Computed values

We ran r2SCAN+rVV10 shifted to the HSE06 gap on monoclinic Br<sub>6</sub>NpSc [C2/m] and found that its refractive index along the b axis at 589 nm is 1.94, its refractive index at 589 nm at 28° to the c axis is 2.07 and its 589 nm refractive index along an indicatrix axis inclined at 45° to a is 2.13.
We ran r2SCAN+rVV10 shifted to the HSE06 gap on C4H5ClN2O4 [P21/c] and found that its 589 nm refractive index along an indicatrix axis inclined at 53° to a is 1.56, its refractive index along the b axis at 589 nm is 1.78 and its refractive index at 589 nm at 36° to the c axis is 1.81.